Calculated properties

Calculations on LiFe(HPO₃)₂ [I4̄2d, No. 122] with r2SCAN+U shifted to the HSE06 gap yield a static refractive index n(0) of 1.68, a high-frequency relative permittivity of 2.81, a refractive index at 589 nm of 1.71, an optical birefringence (λ → ∞) of 0.008, a Δn(589 nm) of 0.007 and an Abbe number V_d of 27.

Calculations on CsErTa6Cl18 [P-31c] with r2SCAN+rVV10 shifted to the HSE06 gap yield a static refractive index n(0) of 2.40, a high-frequency relative permittivity of 5.74, a refractive index at 589 nm of 2.53, an optical birefringence (λ → ∞) of 0.023, a Δn(589 nm) of 0.945 and an E_onset (direct absorption, α = 1/μm) of 1.85 eV.

Calculations on SrGeV₂O₈ [C2/c, No. 15] with r2SCAN shifted to the HSE06 gap yield a static refractive index n(0) of 1.95, a high-frequency relative permittivity of 3.80, a refractive index at 589 nm of 2.00, an optical birefringence (λ → ∞) of 0.073, a Δn(589 nm) of 0.076 and an Abbe number V_d of 27.

Calculations on K₆InTe₄Cl [P6₃mc, No. 186] with r2SCAN+rVV10 shifted to the HSE06 gap yield a static refractive index n(0) of 2.08, a high-frequency relative permittivity of 4.31, a refractive index at 589 nm of 2.21, an optical birefringence (λ → ∞) of 0.005, a Δn(589 nm) of 0.011 and an Abbe number V_d of 9.7.

Calculations on Cs₂InVBr₆ [Fm3̄m, No. 225] with r2SCAN+U+rVV10 shifted to the HSE06 gap yield a static refractive index n(0) of 2.16, a high-frequency relative permittivity of 4.65, a refractive index at 589 nm of 2.51, an E_onset (direct absorption, α = 1/μm) of 2.39 eV, a computed absorption onset relative to the band gap of 1.06 eV and an E_onset (direct absorption, α = 10/μm) of 2.51 eV.

Calculations on CsTlTcCl₆ [P3̄1c, No. 163] with r2SCAN+rVV10 shifted to the HSE06 gap yield a static refractive index n(0) of 1.87, a high-frequency relative permittivity of 3.51, a refractive index at 589 nm of 1.96, an optical birefringence (λ → ∞) of 0.080, a Δn(589 nm) of 0.116 and an Abbe number V_d of 11.

With r2SCAN shifted to the HSE06 gap, we obtain for TlAg₂AsS₄ [I222, No. 23] a static refractive index n(0) of 2.57, a high-frequency relative permittivity of 6.59, a refractive index at 589 nm of 2.79, an optical birefringence (λ → ∞) of 0.135, a Δn(589 nm) of 0.156 and an E_onset (direct absorption, α = 1/μm) of 2.47 eV.

Calculations on MgZnSi2O6 [Pbca] with r2SCAN shifted to the HSE06 gap yield a static refractive index n(0) of 1.66, a high-frequency relative permittivity of 2.74, a refractive index at 589 nm of 1.67, an optical birefringence (λ → ∞) of 0.012, a Δn(589 nm) of 0.013 and an Abbe number V_d of 72.

With r2SCAN shifted to the HSE06 gap, we obtain for AgCdAsO₄ [Fdd2, No. 43] a static refractive index n(0) of 1.92, a high-frequency relative permittivity of 3.70, a refractive index at 589 nm of 1.98, an optical birefringence (λ → ∞) of 0.015, a Δn(589 nm) of 0.019 and an E_onset (direct absorption, α = 1/μm) of 2.86 eV.

Calculations on Li3Tl2I5 [C2/m] with r2SCAN shifted to the HSE06 gap + SOC yield a static refractive index n(0) of 2.18, a high-frequency relative permittivity of 4.74, a refractive index at 589 nm of 2.30, an optical birefringence (λ → ∞) of 0.032, a Δn(589 nm) of 0.045 and an Abbe number V_d of 12.

Calculations on C18H12Cl3OP [P-1] with r2SCAN+rVV10 shifted to the HSE06 gap yield a static refractive index n(0) of 1.82, a high-frequency relative permittivity of 3.33, a refractive index at 589 nm of 1.87, an optical birefringence (λ → ∞) of 0.115, a Δn(589 nm) of 0.126 and an Abbe number V_d of 22.

Calculations on C4H10Sb [P-1] with r2SCAN+rVV10 shifted to the HSE06 gap yield a static refractive index n(0) of 2.11, a high-frequency relative permittivity of 4.47, a refractive index at 589 nm of 2.70, an optical birefringence (λ → ∞) of 0.827, a Δn(589 nm) of 2.195 and an E_onset (direct absorption, α = 1/μm) of 1.88 eV.

With r2SCAN shifted to the HSE06 gap, we obtain for Ac2PaPuN6 [P21/c] a static refractive index n(0) of 3.08, a high-frequency relative permittivity of 9.47, a refractive index at 589 nm of 3.63, an optical birefringence (λ → ∞) of 0.036, a Δn(589 nm) of 0.061 and an E_onset (direct absorption, α = 1/μm) of 2.20 eV.

With r2SCAN shifted to the HSE06 gap, we obtain for Sr₆YSc(BO₃)₆ [R3̄, No. 148] a static refractive index n(0) of 1.72, a high-frequency relative permittivity of 2.95, a refractive index at 589 nm of 1.73, an optical birefringence (λ → ∞) of 0.012, a Δn(589 nm) of 0.013 and an Abbe number V_d of 62.

With r2SCAN shifted to the HSE06 gap, we obtain for SrGe₂P₂ [P4₂mc, No. 105] a static refractive index n(0) of 3.23, a high-frequency relative permittivity of 10.4, a refractive index at 589 nm of 4.08, an optical birefringence (λ → ∞) of 0.256, a Δn(589 nm) of 0.317 and an E_onset (direct absorption, α = 1/μm) of 2.03 eV.

Calculations on C6H20FeN14O8 [P-1] with r2SCAN+rVV10 shifted to the HSE06 gap yield a static refractive index n(0) of 1.64, a high-frequency relative permittivity of 2.68, a refractive index at 589 nm of 1.67, an optical birefringence (λ → ∞) of 0.329, a Δn(589 nm) of 0.378 and an Abbe number V_d of 23.